Computed values

[hybrid DFT (HSE06)] BiCuO₂ (P4/nmm): computed least direct gap = 1.48 eV, density = 9.78 g/cm³, energy above competing phases = 301 meV/atom
[DFT (PBEsol)] BaO₆Ra₂U (P1): computed least direct gap = 2.36 eV
[hybrid DFT (HSE06)] AsCs₃ (P6₃/mmc): computed least direct gap = 0.62 eV
[DFT (r2SCAN)] K2Na4Te5 (Immm): computed least direct gap = 0.52 eV